DFT results

W2Ru6B (Fm-3m) / r2SCAN / energy above the ground-state hull: 20 meV/atom / atomisation energy per atom: 6.76 eV atom⁻¹ / electronic DOS g(EF): 0.38 per eV per atom / bare electronic specific heat coefficient γ: 8.10 mJ/(mol K²) / mass per unit volume: 13.65 g/cm^3 / heat of formation with spin-orbit effects included: -0.102 eV atom⁻¹